DFT results

[r²SCAN] Cl2 O5 Rh2 Sr3 (space group I4/mmm, tetragonal): ρ = 5.35 g/cm³, decomposition energy (negative if stable) = 122 meV atom⁻¹, cohesive energy (E_coh) = 4.80 eV/atom, N(EF) = 0.33 per eV per atom